Simulation summary

r²SCAN gives TiRu3Al5 [#44] a unit-cell volume of 300.9 Å³ and a number of formula units Z of 2.
SevenNet-l3i5 (machine-learned potential) predicts that LuOF [#166] has a unit-cell volume (hexagonal axes, 18 atoms) of 223.1 Å³.
PBEsol gives NbMo [R-3m] a unit-cell volume (hexagonal axes) of 100.4 Å³, a number of formula units Z of 3 and a volume per atom of 16.73 Å³.
r²SCAN gives BaNd2ZnS5 [#140] a unit-cell volume (36 atoms) of 849.6 Å³.
r²SCAN gives Zr5Cu2In [#139] a unit-cell volume of 316.0 Å³ and a number of atoms in the cell of 16.
PBE gives Cd6SSe5 [Cm] a unit-cell volume (Z = 2) of 700.0 Å³ and a volume per atom of 29.17 Å³.
SevenNet-l3i5 (machine-learned potential) predicts that Ti3Pt5 [#123] has a unit-cell volume of 127.5 Å³ and a number of formula units Z of 1.
r²SCAN+rVV10 gives NaInI2 [#160] a unit-cell volume (hexagonal axes) of 441.0 Å³ and a number of atoms in the cell of 12.
MACE-MPA-0 (machine-learned potential) gives Ta7Cr [#139] a unit-cell volume of 277.3 Å³, a number of atoms in the cell of 16 and a volume per atom of 17.33 Å³.
r²SCAN+rVV10 gives KGaSn7 [#215] a unit-cell volume (Z = 1) of 293.2 Å³.
r²SCAN+D3(BJ) gives HfVSe3Te [#6] a unit-cell volume (12 atoms) of 289.7 Å³.
PET-MAD-S 1.6 (machine-learned potential) gives GePb2C2Sn [#44] a unit-cell volume of 260.2 Å³ and a number of formula units Z of 2.
r²SCAN predicts that NaRh2O3(OH) [#11] has a unit-cell volume of 159.8 Å³ and a number of formula units Z of 2.
r²SCAN gives Tl2BrCl [#166] a unit-cell volume (hexagonal axes) of 423.0 Å³ and a number of formula units Z of 3.
PBE+U gives BaNi2Si2O8 [#164] a unit-cell volume of 206.8 Å³ and a number of atoms in the cell of 13.
PBEsol gives Ti2VSi2 [#127] a unit-cell volume (10 atoms) of 141.8 Å³ and a volume per atom of 14.18 Å³.
r²SCAN gives PrRh2B2 [#70] a unit-cell volume of 595.6 Å³ and a number of formula units Z of 8.
MACE-MPA-0 (machine-learned potential) gives B4NPAs2 [#6] a unit-cell volume (8 atoms) of 92.34 Å³.
PET-MAD-S 1.6 (machine-learned potential) predicts that SrAuAs [P63/mmc] has a unit-cell volume of 148.4 Å³ and a number of atoms in the cell of 6.
r²SCAN gives YNiCu2Zn [#44] a unit-cell volume (Z = 2) of 156.7 Å³.
rev-vdW-DF2 predicts that WPt2Cu [#123] has a unit-cell volume of 57.90 Å³ and a number of formula units Z of 1.
r²SCAN gives Ca2SnSiP4 [I-4] a unit-cell volume of 385.8 Å³ and a number of formula units Z of 2.
MACE-MPA-0 (machine-learned potential) predicts that Tl3AsO4 [#173] has a unit-cell volume (16 atoms) of 391.5 Å³.
r²SCAN predicts that Rh4NiAgAl6 [C2/m] has a unit-cell volume of 323.1 Å³ and a number of formula units Z of 2.